First-principles data

| formula | space group | system | functional | remark | surface energy [J/m^2] |
|---|---|---|---|---|---|
| ScTe2 | Immm, #71 | (011) surface plane | r²SCAN+rVV10 | - | 0.38 |
| LiEu2IrO6 | P21/c | (001) surface, ending in half a plane of Eu2O2 over 2 O, LiIr, 2 O, Eu2O2 and 2 O | DFT-r2SCAN | - | 1.48 |
| filled β-manganese Mo3Co2N | - | (110) surface plane | DFT-r2SCAN | - | 2.70 |
| LaGa4Ge2 | C2, #5 | (201) surface plane | DFT-r2SCAN | - | 0.42 |
| MgPd3Cu2 | P-3m1, #164 | (10-10) surface plane, t_film = 14.7 Å | DFT (LDA) | doubtful: it includes the strain energy of another functional's geometry | 2.18 |
| Nb6NiCu | I4/mmm, #139 | (100) surface plane, t_film = 6.9 Å | DFT-r2SCAN | - | 2.24 |
| Mg5Pd4Sn | P4/mmm | (110) surface, 6.6 Å film | DFT-r2SCAN | - | 1.08 |
| Cs4CrTe4 | I-42m, #121 | (110) surface plane, t_film = 21.2 Å | MACE-MPA-0 (machine-learned potential) | - | 0.21 |
| CuHgSeBr | Pmma, #51 | (011) surface plane | r²SCAN+rVV10 | - | 0.32 |
| Cu2GeTe3 | Imm2, #44 | (010) surface plane, t_film = 12.6 Å | DFT-r2SCAN | - | 0.33 |
| Bi4O7 | P-1, #2 | (110) surface plane | DFT-r2SCAN | - | 0.46 |
| ErZnAl | P6_3/mmc, #194 | (10-10) surface plane, terminated by a half layer of Er, with ZnAl beneath | DFT-r2SCAN | - | 1.85 |
| La3SiTe2 | Fddd, #70 | (010) surface plane | r²SCAN+rVV10 | - | 0.68 |
| Sc5AsSe4 | Immm, #71 | (010) surface plane | DFT-r2SCAN | - | 0.54 |
| Ag2ZnSiSe4 | I-4, #82 | (121) surface plane | DFT-r2SCAN | - | 0.40 |
| BaB6 | Pm-3m, #221 | (110) surface plane, t_film = 9.0 Å | DFT-PBEsol | - | 2.83 |